Computed values

Cu₆NbVTe₈ (P4̄2m), fluorine on the tellurium site, 4n site at (0.25, 0.25, 0.37), growth conditions most favorable to the defect
functional: r²SCAN+rVV10 with HSE06 band edges
formation energy with Fermi level at valence band top (charge +1): 1.87 eV
formation energy with Fermi level at valence band top (charge 0): 2.27 eV

dmitryivanovite (CaAl₂O₄), calcium antisite on the aluminum site, Wyck. 4e, frac. coords 0.3 0.1 0.89, defect's lowest-energy growth limit
functional: r²SCAN with HSE06 band edges
formation energy with Fermi level at valence band top (charge 0): 3.54 eV
formation energy with Fermi level at valence band top (charge -1): 5.20 eV

Rb₃Ac₂BiS₆ (C2/m), nitrogen on the sulfur site, 8j site at (0.23, 0.34, 0.71), most favorable growth conditions for the defect
functional: r²SCAN+rVV10 with HSE06 band edges
formation energy with Fermi level at valence band top (charge +3): 1.56 eV
formation energy with Fermi level at valence band top (charge +2): 2.13 eV
formation energy with Fermi level at valence band top (charge 0): 3.83 eV
formation energy with Fermi level at valence band top (charge -1): 4.76 eV

BaAl(BO3)F2 (P-62c), Mg on Al's site, in the growth that favours it most
functional: r²SCAN with HSE06 band edges
formation energy with Fermi level at valence band top (charge 0): 1.69 eV
formation energy with Fermi level at valence band top (charge -1): 3.90 eV

Bi₄V₂O₁₁ (P1̄), nitrogen on the oxygen site, Wyckoff 1a (0, 0, 0), at the chemical potential limit that most favors the defect
functional: r²SCAN with HSE06 band edges
formation energy with Fermi level at valence band top (charge +3): 0.48 eV
formation energy with Fermi level at valence band top (charge +2): 0.72 eV
formation energy with Fermi level at valence band top (charge 0): 4.06 eV
formation energy with Fermi level at valence band top (charge -1): 4.72 eV

kesterite Cu₂BeSnSe₄, antimony on the tin site, defect formation energy minimized over growth conditions
functional: r²SCAN with HSE06 band edges
formation energy with Fermi level at valence band top (charge +1): 0.24 eV
formation energy with Fermi level at valence band top (charge 0): 0.89 eV
formation energy with Fermi level at valence band top (charge -1): 1.99 eV

Cu₂SiSe₃ (Cc), silicon antisite on the copper site, Wyckoff 4a (0.01, 0.25, 0.5), at the chemical potential limit that most favors the defect
functional: r²SCAN with HSE06 band edges
remark: further charges may be stable
formation energy with Fermi level at valence band top (charge +3): 1.63 eV
formation energy with Fermi level at valence band top (charge +2): 1.95 eV
formation energy with Fermi level at valence band top (charge +1): 2.10 eV
formation energy with Fermi level at valence band top (charge 0): 3.04 eV
formation energy with Fermi level at valence band top (charge -1): 3.84 eV

orthorhombic La₂TiO₅, lanthanum antisite on the titanium site, defect formation energy minimized over growth conditions
functional: r²SCAN with HSE06 band edges
formation energy with Fermi level at valence band top (charge +2): 1.17 eV
formation energy with Fermi level at valence band top (charge -1): 3.25 eV

Sr₆Y₂Ga₄O₁₅ (C2), lanthanum on the strontium site, 2b (0 0.94 0.5), allowed μi giving the lowest defect E_form
functional: r²SCAN with HSE06 band edges
remark: further charges may be stable
formation energy with Fermi level at valence band top (charge +1): -3.50 eV

NaCuZrS₃ (Cmcm), copper antisite on the zirconium site, defect formation energy minimized over growth conditions
functional: r²SCAN with HSE06 band edges
formation energy with Fermi level at valence band top (charge -2): 2.67 eV
formation energy with Fermi level at valence band top (charge -3): 3.48 eV

columbite-type MgNb₂O₆, nitrogen on the oxygen site, 8d site (0.24, 0.38, 0.42), growth conditions most favorable to the defect
functional: r²SCAN with HSE06 band edges
remark: further charges may be stable
formation energy with Fermi level at valence band top (charge 0): 2.55 eV
formation energy with Fermi level at valence band top (charge -1): 4.66 eV

rock-salt MgS (Fm-3m), P on S's site, in the growth that favours it most
functional: r²SCAN with HSE06 band edges
formation energy with Fermi level at valence band top (charge +3): -0.67 eV
formation energy with Fermi level at valence band top (charge +2): 0.16 eV
formation energy with Fermi level at valence band top (charge +1): 0.76 eV
formation energy with Fermi level at valence band top (charge 0): 1.50 eV
formation energy with Fermi level at valence band top (charge -1): 2.87 eV

In2Si2O7 (C2/m), Si on In's site, in the growth that favours it most
functional: r²SCAN with HSE06 band edges
remark: further charges may be stable
formation energy with Fermi level at valence band top (charge 0): 3.27 eV

C₃₂H₂₈F₆N₈O₄Zn (P1̄), chlorine on the fluorine site, 2i site at (0.5, 1.0, 0.66), in equilibrium with the host's decomposition products
functional: r²SCAN+rVV10 with HSE06 band edges
formation energy with Fermi level at valence band top (charge -1): 4.90 eV
formation energy with Fermi level at valence band top (charge -2): 9.73 eV

4H-SiC (P6₃mc), tantalum in an interstitial position, defect formation energy minimized over growth conditions
functional: r²SCAN with HSE06 band edges
formation energy with Fermi level at valence band top (charge +5): 5.91 eV
formation energy with Fermi level at valence band top (charge +4): 5.95 eV
formation energy with Fermi level at valence band top (charge +3): 6.32 eV
formation energy with Fermi level at valence band top (charge +2): 7.47 eV
formation energy with Fermi level at valence band top (charge +1): 9.22 eV
formation energy with Fermi level at valence band top (charge 0): 11.71 eV

Ba₂CaC₆O₆N₆ (R3̄), lanthanum on the barium site, chemical potentials set by the host's decomposition products
functional: r²SCAN with HSE06 band edges
remark: further charges may be stable
formation energy with Fermi level at valence band top (charge +1): -2.50 eV